Simulation summary

crystal, space group, theory, cell volume (12 atoms) [Å³], volume per atom [Å³]
Ta₅Mn, "Cmmm, orthorhombic", DFT (PBEsol), 197.4, 16.45